First-principles data

Ca2Pd5Zn4 (space group Fmmm); r²SCAN; elastic stiffness C11 151 GPa; elastic stiffness C12 52.0 GPa; elastic stiffness C13 77.1 GPa; elastic stiffness C22 112 GPa; elastic stiffness C23 70.6 GPa; elastic stiffness C33 150 GPa